Task: estimate the r2SCAN with HSE06 band edges result for the LaC2/InGaP2(001) contact (remark: this method failed its lab check).
Answer: Schottky barrier Φn 0.50 eV and Schottky barrier Φp 1.23 eV

Task: estimate the r2SCAN with HSE06 band edges result for the HfSi2/Si(100) contact (remark: this method failed its lab check).
Answer: Schottky barrier Φn 0.31 eV and Schottky barrier Φp 0.81 eV
Experimentally, HfSi2 on Si has a Schottky barrier for electrons of 0.55 eV (n-type).

Task: estimate the r2SCAN+rVV10 with HSE06 band edges result for tetragonal ZrO2(101) contacted by Ni3B(001) (remark: this method failed a lab check: a barrier's change between two metals on one substrate).
Answer: Schottky barrier Φn 1.92 eV and Schottky barrier Φp 3.77 eV

Task: estimate the r2SCAN+rVV10 with HSE06 band edges result for GeS(100) contacted by V5Si3(110) (remark: this method failed a lab check: a barrier's change between two metals on one substrate).
Answer: Schottky barrier Φn 0.93 eV and Schottky barrier Φp 0.76 eV

Q: What does r2SCAN+rVV10 with HSE06 band edges give for In(101) on top of wurtzite-type BeO(10−10)?
A: The Schottky barrier Φn is 5.03 eV.

Q: What does r2SCAN+rVV10 with HSE06 band edges give for La4Ti3O12(0001) contacted by LaZn5(0001) (remark: this method failed a lab check: a barrier's change between two metals on one substrate)?
A: The Schottky barrier Φn is 0.41 eV and the Schottky barrier Φp is 4.08 eV.

Q: What does r2SCAN with HSE06 band edges give for the TaN/InAs(110) contact (remark: this method failed a lab check: a barrier's change between two contacts on one III–V crystal; this method failed a lab check: a barrier's change between two nitrides or other such compounds on Si or Ge)?
A: The Schottky barrier Φn is -0.38 eV and the Schottky barrier Φp is 0.63 eV.

Q: What does r2SCAN with hybrid band edges give for the a-Ta0.6Al0.4O2.1–4H-SiC interface (remark: a learned potential made the glass; this method failed a lab check: barrier for electrons)?
A: The ΔEc (insulator relative to the semiconductor) is 0.758 eV.

Task: estimate the r2SCAN+rVV10 with HSE06 band edges result for Pb(111) on HfGeO4(001) (scheelite structure).
Answer: Schottky barrier Φn 1.33 eV

Q: What does r2SCAN+rVV10 with HSE06 band edges give for ZrSiO4(110) contacted by LiTl(110) (remark: this method failed a lab check: a barrier's change between two metals on one substrate)?
A: The Schottky barrier Φn is 1.53 eV and the Schottky barrier Φp is 4.96 eV.

Task: estimate the r2SCAN+rVV10 with HSE06 band edges result for cubic CdS(110) contacted by Cd(10-11) (remark: this method failed a lab check: a barrier's change between two metals on one substrate).
Answer: Schottky barrier Φn 0.30 eV and Schottky barrier Φp 1.81 eV

Q: What does r2SCAN with HSE06 band edges give for the ReSi/Si(100) contact, with segregated S (remark: this method failed its lab check)?
A: The Schottky barrier Φn is 0.43 eV and the Schottky barrier Φp is 0.69 eV.

Q: What does r2SCAN+rVV10 with HSE06 band edges give for InGaAs2(112) [zincblende (110)] contacted by Hf3AlN(001) (remark: this method failed a lab check: a barrier's change between two metals on one substrate)?
A: The Schottky barrier Φn is 0.09 eV and the Schottky barrier Φp is 0.47 eV.

Task: estimate the r2SCAN+rVV10 with HSE06 band edges result for CdBr2(0001) [4H polytype] contacted by Ti5Si4(100) (remark: this method failed a lab check: a barrier's change between two metals on one substrate).
Answer: Schottky barrier Φn 0.78 eV and Schottky barrier Φp 3.11 eV

Task: estimate the r2SCAN+rVV10 with HSE06 band edges result for Bi(0001) on top of cubic perovskite-type KMgF3(110).
Answer: Schottky barrier Φn 3.81 eV

Task: estimate the r2SCAN with hybrid band edges result for the a-In0.6La0.4O1.5–GaN interface (remark: a learned potential made the glass; this method failed a lab check: barrier for electrons).
Answer: ΔEc (insulator relative to the semiconductor) -0.607 eV

Q: What does r2SCAN with HSE06 band edges give for the Pb/AlGaAs2(001) contact (remark: this method failed a lab check: a barrier's change between two contacts on one III–V crystal; this method failed a lab check: a barrier's change between two nitrides or other such compounds on Si or Ge)?
A: The Schottky barrier Φn is 1.31 eV and the Schottky barrier Φp is 0.432 eV.

Task: estimate the r2SCAN with HSE06 band edges result for the CoAl/GaN(0001) contact (remark: this method failed its lab check).
Answer: Schottky barrier Φn -0.35 eV and Schottky barrier Φp 3.50 eV

Task: estimate the r2SCAN with hybrid band edges result for the a-Si0.6La0.4O1.8–Si interface (remark: a learned potential made the glass; this method failed its lab check).
Answer: ΔEc (insulator relative to the semiconductor) 2.479 eV and ΔEv (hole barrier) 3.758 eV

Q: What does r2SCAN+rVV10 with HSE06 band edges give for Pt(001) on top of rock salt-type NaCl(001)?
A: The Schottky barrier Φn is 3.44 eV.

Task: estimate the r2SCAN+rVV10 with HSE06 band edges result for P-62m TaN(10-11) on Immm Na2PtO2(011) (remark: this method failed a lab check: a barrier's change between two metals on one substrate).
Answer: Schottky barrier Φn 0.926 eV and Schottky barrier Φp 2.26 eV

Task: estimate the r2SCAN with HSE06 band edges result for the NbIr3/3C-SiC(110) contact (remark: this method failed its lab check).
Answer: Schottky barrier Φn 0.77 eV and Schottky barrier Φp 1.46 eV

Task: estimate the r2SCAN with HSE06 band edges result for the Ti3SiC2/BP(110) contact (remark: this method failed a lab check: a barrier's change between two contacts on one III–V crystal; this method failed a lab check: a barrier's change between two nitrides or other such compounds on Si or Ge).
Answer: Schottky barrier Φn 1.20 eV and Schottky barrier Φp 0.74 eV

Q: What does r2SCAN+rVV10 with HSE06 band edges give for Y2Si2O7(110) contacted by Nb(110), lattice match 2 (remark: this method failed a lab check: a barrier's change between two metals on one substrate)?
A: The Schottky barrier Φn is 1.51 eV and the Schottky barrier Φp is 5.10 eV.

Task: estimate the r2SCAN+rVV10 with HSE06 band edges result for MgPSe3(0001) contacted by VH2(111) (remark: this method failed a lab check: a barrier's change between two metals on one substrate).
Answer: Schottky barrier Φn 1.18 eV and Schottky barrier Φp 1.82 eV

Q: What does r2SCAN+rVV10 with HSE06 band edges give for LaOBr(001) contacted by Pt(100) (remark: this method failed a lab check: a barrier's change between two metals on one substrate)?
A: The Schottky barrier Φn is 2.01 eV and the Schottky barrier Φp is 3.01 eV.

Q: What does r2SCAN+rVV10 with HSE06 band edges give for KPrS2(10-14) contacted by Pd13Te3(110) (remark: this method failed a lab check: a barrier's change between two metals on one substrate; 4f levels left out)?
A: The Schottky barrier Φn is 1.08 eV and the Schottky barrier Φp is 2.00 eV.

Task: estimate the r2SCAN with HSE06 band edges result for Gd3Si5 on Ge(110) (remark: 4f levels left out).
Answer: Schottky barrier Φn 0.593 eV and Schottky barrier Φp 0.0596 eV

Q: What does r2SCAN with hybrid band edges give for the a-Zr0.7Al0.3O1.85–GaN interface (remark: a learned potential made the glass; this method failed a lab check: barrier for electrons)?
A: The ΔEc (insulator relative to the semiconductor) is 1.495 eV.

Q: What does r2SCAN+rVV10 with HSE06 band edges give for HfS3(001) contacted by TaRu(101) (remark: this method failed a lab check: a barrier's change between two metals on one substrate)?
A: The Schottky barrier Φn is 0.02 eV and the Schottky barrier Φp is 1.92 eV.

Task: estimate the r2SCAN+rVV10 with HSE06 band edges result for InP(110) contacted by La2BiO2(101) (remark: this method failed a lab check: a barrier's change between two metals on one substrate).
Answer: Schottky barrier Φn 0.747 eV and Schottky barrier Φp 0.634 eV

Task: estimate the r2SCAN+rVV10 with HSE06 band edges result for Ba2BiSbO6(11-20) contacted by TaN(10-10) [P-6m2] (remark: this method failed a lab check: a barrier's change between two metals on one substrate).
Answer: Schottky barrier Φn 0.603 eV and Schottky barrier Φp 2.10 eV